| Compound | Space group | Functional | Theoretical band-gap energy [eV] | measured |
|---|---|---|---|---|
| IrSe2 (iridium selenide) | P-1 | r2SCAN+rVV10 | 0.4 | IrSe2 (Pnma): optical gap 1.0 eV (298 K, approximate) |